Within r²SCAN, cubic CaRh3O4 (Pm-3n, no. 223) is found to have an energy above hull of 39 meV/atom, a cohesive energy of 5.14 eV/atom, a states at Fermi level of 0.52 per eV per atom, an unenhanced Sommerfeld coefficient of 9.76 mJ/(mol K²) and a density of 7.46 g/cm³.